Calculated properties

r2SCAN, from the optical spectrum gives tetragonal CaLa2PdAu5In3 [I-4m2] a Drude plasma energy ħω_p of 4.87 eV.
r2SCAN, from the optical spectrum gives rhombohedral LaThN2 [R-3m] a Drude plasma energy ħω_p of 4.89 eV.
r2SCAN+rVV10, from the optical spectrum gives tetragonal Cu3ZnTe4 [I-42m] a Drude plasma energy ħω_p of 4.16 eV.
r2SCAN+rVV10, from the optical spectrum predicts that monoclinic Mg4Zr7N11 [C2/m] has a Drude plasma energy ħω_p of 4.15 eV.
r2SCAN, from the optical spectrum predicts that SrZr2N3 [P-3m1] has a Drude plasma energy ħω_p of 4.35 eV.
r2SCAN, from the optical spectrum predicts that triclinic Sr4NiIn [P-1] (wavelength: 633, thickness: 10) has a Drude plasma energy ħω_p of 1.09 eV.
r2SCAN, from the optical spectrum gives tetragonal Al8Si [I4/mmm] a Drude plasma energy ħω_p of 10.84 eV.
r2SCAN+rVV10, from the optical spectrum predicts that rhombohedral In2SbTe [R-3m] has a Drude plasma energy ħω_p of 5.63 eV.